{"formula": "CuSbS3", "sg": "R-3", "xc": "r2SCAN", "r2SCAN high-frequency relative permittivity": 11.82}
{"formula": "Cs2CePmS4", "sg": "P2/m, monoclinic", "xc": "r2SCAN+rVV10 shifted to the HSE06 gap", "remark": "4f levels left out", "calculated absorption onset energy minus bandgap [eV]": 0.31, "photon energy at which the direct absorption coefficient reaches 10 μm⁻¹ [eV]": 5.18, "α_direct at λ = 589 nm [per μm]": 0.00, "ideal solar cell efficiency for a 0.5 μm thick absorber with direct absorption only [%]": 4.4}
{"formula": "Al6Ge5", "sg": "R-3c, rhombohedral", "case": "neutral Al-site vacancy (VAl), Al-rich limit", "xc": "r2SCAN", "E_form [eV]": 1.53}
{"formula": "C8H10N2OS", "sg": "P-1, triclinic", "xc": "r2SCAN+rVV10", "E_f [eV/atom]": -0.15}
{"formula": "CaAs3", "sg": "C2/m, monoclinic", "xc": "PBEsol", "Debye temperature from elastic constants [K]": 273.6}
{"formula": "Cu3AsSe4", "sg": "I-42m", "xc": "r2SCAN", "calculated E_gap [eV]": 0.00, "experiment": "band gap = 0.88 eV (298 K)"}
{"formula": "BaSrCu2O4", "sg": "Amm2, orthorhombic", "case": "T = 300 K", "xc": "r2SCAN", "third- to second-order force ratio F3/F2 in percent at classical thermal displacements": 19, "four-phonon share of heat-carrying phonon scattering in per cent": 11, "percentage of κ_lat carried by phonon coherences": 7}
{"formula": "MgHfNb2N4", "sg": "P2/m, monoclinic", "xc": "r2SCAN", "mean net atomic charge of Mg from Bader analysis [e]": 1.73, "mean net atomic charge of Hf from Bader analysis [e]": 2.23, "mean net atomic charge of Nb from Bader analysis [e]": 1.86, "mean net atomic charge of N from Bader analysis [e]": -1.92}
{"formula": "C6H6N2O3", "sg": "P-1, triclinic", "xc": "r2SCAN+rVV10", "splitting of the top two valence bands [eV]": 0.17}
{"formula": "La2MgPdO6", "sg": "R-3, rhombohedral", "xc": "r2SCAN", "n(O 2p) per atom summed over filled states": 4.9, "mean energy of the filled oxygen 2p states measured from the valence band edge [eV]": -2.30}
{"formula": "V4Mn3Fe", "sg": "Pmmm, orthorhombic", "xc": "r2SCAN", "principal component of the electric field gradient at the iron site [×10²¹ V/m²]": 0.64, "Fe-site field-gradient asymmetry parameter": 0.24}
{"formula": "Sc2CrF8", "sg": "C2/m, monoclinic", "case": "(110) surface plane, t_film = 10.2 Å", "xc": "HSE06", "surface energy γ [J/m^2]": 0.59}
{"formula": "SnGeSe2", "sg": "P21/m", "xc": "r2SCAN+rVV10", "principal component of the electric field gradient at the tin site [×10²¹ V/m²]": -12.8, "Sn-site field-gradient asymmetry parameter": 0.16, "principal component of the electric field gradient at the germanium site [×10²¹ V/m²]": -6.82, "Ge-site field-gradient asymmetry parameter": 0.35, "Ge quadrupolar coupling magnitude [MHz]": 32.3, "highest-frequency Ge NQR line [MHz]": 5.33}
{"formula": "YMnAlO5", "sg": "Pbam, orthorhombic", "case": "T = 300 K", "xc": "r2SCAN+U", "intragrain lattice thermal conductivity along a for a grain size of 100 nm [W/(m K)]": 6.1, "κL ∥ b (within one 100 nm grain) [W/(m K)]": 9.1, "lattice thermal conductivity along the c axis within a single 100 nm grain [W/(m K)]": 9.4}
{"formula": "RbLiO", "sg": "Pnma, orthorhombic", "case": "(102) surface plane, Li-terminated, with Rb beneath", "xc": "r2SCAN", "occupied surface-state level above the bulk VBM [eV]": 0.34, "empty surface state depth below EC [eV]": 1.37, "mean in-plane tensile surface stress [N/m]": 0.4}
{"formula": "Ta3W3Mo2", "sg": "Immm, orthorhombic", "xc": "PBEsol", "remark": "without LO-TO splitting", "highest optical phonon frequency at Γ [1/cm]": 242}
{"formula": "Tb2Fe12P7", "sg": "Pm, monoclinic", "xc": "r2SCAN", "bulk modulus K [GPa]": 124}
{"formula": "AgZn2MnSe4", "sg": "I-42m, tetragonal", "xc": "r2SCAN", "mean net atomic charge of Ag from Bader analysis [e]": 0.35, "mean net atomic charge of Zn from Bader analysis [e]": 0.83, "mean net atomic charge of Mn from Bader analysis [e]": 1.14, "mean net atomic charge of Se from Bader analysis [e]": -0.78}
{"formula": "Mo11NiSi24", "sg": "P1", "xc": "r2SCAN", "G-modulus [GPa]": 143, "modulus of elasticity in tension [GPa]": 350}
{"formula": "TaNiGa", "sg": "P-62m, hexagonal", "case": "ε_biax = +2% in the (0001) plane", "xc": "PBEsol", "electronic DOS in a window of about ±0.2 eV centered on the Fermi energy [states/eV per atom]": 0.539, "elastic strain energy [meV/atom]": 7.113, "average in-plane stress (σxx + σyy)/2 (tensile > 0) [GPa]": 3.736}
{"formula": "K3(B12H12)I", "sg": "R-3m, rhombohedral", "case": "hole transport", "xc": "HSE06 + spin-orbit coupling", "(S²σ/τ)_max at T = 300 K [×10¹⁰ W/(m K² s)]": 11, "(S²σ/τ)_max at T = 600 K [×10¹⁰ W/(m K² s)]": 10, "(S²σ/τ)_max at T = 900 K [×10¹⁰ W/(m K² s)]": 9.3}
{"formula": "NaCl-type YBi", "case": "(100) surface plane", "xc": "r2SCAN", "surface energy γ [J/m^2]": 0.54}
{"formula": "C3H9F5OSiTe", "sg": "P21/c, monoclinic", "xc": "r2SCAN+rVV10", "E_above_hull [meV/atom]": 339, "E_coh [eV/atom]": 3.90, "D_calc [g cm⁻³]": 2.38, "DFT+SOC formation energy [eV/atom]": -0.954}
{"formula": "RuPt2Au", "sg": "R-3m", "xc": "r2SCAN", "E_f [eV/atom]": 0.06}